When beta-MoB [Cmcm] (+3.6% (100) biaxial strain, out-of-plane dimension fixed) is calculated with PBEsol+DMFT, the γ is 2.740 mJ/(mol K²). Experiment gives unstrained MoB (phase not stated) a Sommerfeld coefficient of 2.32 mJ/(mol K²).